{"formula": "Pu2N2Te", "sg": "I4/mmm, #139", "xc": "DFT-HSE06", "calculated Eg (one spin channel) [eV]": 2.68}
{"formula": "GaRhCrTi", "sg": "F-43m, #216", "xc": "DFT-HSE06", "calculated Eg (one spin channel) [eV]": 1.47}
{"formula": "Cr2Tl3Cl7", "sg": "I4/mmm, #139", "xc": "DFT-HSE06", "calculated Eg (one spin channel) [eV]": 5.04}
{"formula": "Sc2HCl3", "sg": "C2/m, #12", "xc": "DFT-HSE06", "calculated Eg (one spin channel) [eV]": 1.54}
{"formula": "W2Fe3Sr5O15", "sg": "I4/m, #87", "xc": "DFT-HSE06", "calculated Eg (one spin channel) [eV]": 3.90}
{"formula": "Hg3NaRb4F12", "sg": "Im-3m, #229", "xc": "DFT-HSE06", "calculated Eg (one spin channel) [eV]": 3.85}
{"formula": "Ba2LuCmO6", "sg": "Fm-3m", "xc": "DFT-HSE06", "calculated Eg (one spin channel) [eV]": 5.47}
{"formula": "Fe2BaRbCl8", "sg": "C2/m, #12", "xc": "DFT-HSE06", "calculated Eg (one spin channel) [eV]": 5.88}
{"formula": "Ta3CrSr4O12", "sg": "Im-3m, #229", "xc": "DFT-HSE06", "calculated Eg (one spin channel) [eV]": 4.36}
{"formula": "Rh2CoF11", "sg": "Iba2, #45", "xc": "DFT-HSE06", "calculated Eg (one spin channel) [eV]": 3.83}
{"formula": "Ti3RhBa4O12", "sg": "P3m1, #156", "xc": "DFT-HSE06", "calculated Eg (one spin channel) [eV]": 2.86}
{"formula": "Ba3LuIr2O9", "sg": "P63/mmc", "xc": "DFT-HSE06", "calculated Eg (one spin channel) [eV]": 1.26}
{"formula": "ZrScCa2O6", "sg": "P21/c, #14", "xc": "DFT-HSE06", "calculated Eg (one spin channel) [eV]": 6.41}
{"formula": "Li3SrFeN3", "sg": "R-3", "xc": "DFT-HSE06", "calculated Eg (one spin channel) [eV]": 3.08}
{"formula": "Zr2YBa3O9", "sg": "P-3m1, #164", "xc": "DFT-HSE06", "calculated Eg (one spin channel) [eV]": 5.57}
{"formula": "Pu4LiF10", "sg": "P-1, #2", "xc": "DFT-HSE06", "calculated Eg (one spin channel) [eV]": 8.54}
{"formula": "BaMn3B4O12", "sg": "R32, #155", "xc": "DFT-HSE06", "calculated Eg (one spin channel) [eV]": 4.85}
{"formula": "Mn4Se5S", "sg": "C2/m, #12", "xc": "DFT-HSE06", "calculated Eg (one spin channel) [eV]": 1.53}
{"formula": "K4PaPu3S8", "sg": "R-3m", "xc": "DFT-HSE06", "calculated Eg (one spin channel) [eV]": 3.87}
{"formula": "RbCaC2O6", "sg": "C2/c, #15", "xc": "DFT-HSE06", "calculated Eg (one spin channel) [eV]": 7.61}
{"formula": "Sc6AsO12", "sg": "R-3, #148", "xc": "DFT-HSE06", "calculated Eg (one spin channel) [eV]": 5.75}
{"formula": "Nb4Ta2Ba7O21", "sg": "R-3m, #166", "xc": "DFT-HSE06", "calculated Eg (one spin channel) [eV]": 4.25}
{"formula": "ScPt2O6", "sg": "P-31m, #162", "xc": "DFT-HSE06", "calculated Eg (one spin channel) [eV]": 3.62}
{"formula": "Ag2Cl2F", "sg": "Cc, #9", "xc": "DFT-HSE06", "calculated Eg (one spin channel) [eV]": 3.43}